First-principles data

CdTeO4 (Pmn21) by r²SCAN → calculated E_gap 1.76 eV
VBO4 (P-1) by r²SCAN → average Bader charge of V 2.34 e, average Bader charge of B 2.45 e, average Bader charge of O -1.20 e